{"formula": "ordered Mg0.75Zn0.25O", "sg": "Pm-3m, cubic", "xc": "MACE-MPA-0 (machine-learned potential)", "volume of the conventional unit cell (8 atoms) [Å³]": 78.31, "volume per atom [Å³]": 9.789}
{"formula": "rhombohedral perovskite lanthanum gallium oxide", "xc": "GGA-PBEsol", "volume of the conventional unit cell (hexagonal axes, Z = 6) [Å³]": 350.6}
{"formula": "ordered Rb0.5Li0.5AlSe2", "sg": "Cc, monoclinic", "xc": "HSEsol", "volume of the conventional unit cell [Å³]": 854.4, "number of atoms in the cell": 32}
{"formula": "HfZr2PdNi3As4", "sg": "Pm, monoclinic", "xc": "GGA-PBEsol", "volume of the conventional unit cell (Z = 1) [Å³]": 177.6}
{"formula": "Ni2Rh13", "sg": "P-1, triclinic", "xc": "r²SCAN", "volume of the conventional unit cell [Å³]": 206.2, "number of atoms in the cell": 15, "volume per atom [Å³]": 13.75}
{"formula": "SnGeTe3", "sg": "Ima2, orthorhombic", "xc": "GGA-PBEsol", "volume of the conventional unit cell [Å³]": 619.2, "number of atoms in the cell": 20, "volume per atom [Å³]": 30.96}
{"formula": "GeBiSbTe4", "sg": "R3m, rhombohedral", "xc": "rev-vdW-DF2", "volume of the conventional unit cell (hexagonal axes, 21 atoms) [Å³]": 670.0}
{"formula": "Ti2PbCN2", "sg": "P3m1, trigonal", "xc": "PET-OMat-S (machine-learned potential)", "volume of the conventional unit cell [Å³]": 77.17, "number of formula units Z": 1}
{"formula": "Nb3Ru", "sg": "Immm, orthorhombic", "xc": "HSEsol+SOC", "volume of the conventional unit cell [Å³]": 129.9, "number of formula units Z": 2, "volume per atom [Å³]": 16.24}
{"formula": "cubic RbCdF3", "sg": "Pm-3m", "xc": "GGA-PBEsol", "volume of the conventional unit cell [Å³]": 87.42, "number of atoms in the cell": 5}
{"formula": "YLaN2", "sg": "P4/mmm, tetragonal", "xc": "LAK", "volume of the conventional unit cell (4 atoms) [Å³]": 68.78}
{"formula": "ordered CaHf0.5Ti0.5O3", "sg": "I4/m, tetragonal", "xc": "MACE-MPA-0+D3(BJ) (machine-learned potential)", "volume of the conventional unit cell (20 atoms) [Å³]": 242.1, "volume per atom [Å³]": 12.11}
{"formula": "cubic antiperovskite Ca3GeO", "sg": "Pm-3m, cubic", "xc": "r²SCAN", "volume of the conventional unit cell [Å³]": 104.1, "number of atoms in the cell": 5}
{"formula": "HgP2", "sg": "P21/c", "xc": "GGA-PBE", "volume of the conventional unit cell (24 atoms) [Å³]": 576.0}
{"formula": "Li3Hg2In3Se8", "sg": "P-4, tetragonal", "xc": "r²SCAN", "volume of the conventional unit cell [Å³]": 433.4, "number of formula units Z": 1, "volume per atom [Å³]": 27.09}
{"formula": "RbCuTe3", "sg": "C2/c", "xc": "PET-OMAD-S (machine-learned potential)", "remark": "doubtful: it relaxed to a cell whose proportions differ from the given one's by over 8%", "volume of the conventional unit cell (Z = 4) [Å³]": 621.7, "volume per atom [Å³]": 31.09}
{"formula": "Ba4Nb3VO12", "sg": "Im-3m, cubic", "xc": "r²SCAN+U", "volume of the conventional unit cell [Å³]": 546.8, "number of formula units Z": 2}
{"formula": "NbNiP8", "sg": "P-31c, trigonal", "xc": "r²SCAN", "volume of the conventional unit cell (Z = 2) [Å³]": 306.6}
{"formula": "MgMnTe2", "sg": "P-4m2, tetragonal", "xc": "SevenNet-0+D3(BJ) (machine-learned potential)", "volume of the conventional unit cell [Å³]": 127.3, "number of formula units Z": 1}
{"formula": "ordered InTe0.5S0.5", "sg": "R-3m, rhombohedral", "xc": "MACE-MPA-0 (machine-learned potential)", "volume of the conventional unit cell (hexagonal axes) [Å³]": 325.8, "number of atoms in the cell": 12}
{"formula": "Pt", "sg": "Fm-3m", "xc": "r²SCAN", "volume of the conventional unit cell [Å³]": 61.16, "number of atoms in the cell": 4, "volume per atom [Å³]": 15.29}
{"formula": "ordered Ga0.5Al0.5P0.625As0.375", "sg": "P3m1, trigonal", "xc": "optPBE-vdW", "volume of the conventional unit cell [Å³]": 353.2, "number of atoms in the cell": 16}
{"formula": "Sr2Ge3", "sg": "P-1, triclinic", "xc": "r²SCAN", "volume of the conventional unit cell (Z = 2) [Å³]": 283.6}
{"formula": "LaPtIrP2", "sg": "I-4m2, tetragonal", "xc": "SCAN+rVV10", "volume of the conventional unit cell [Å³]": 174.9, "number of formula units Z": 2}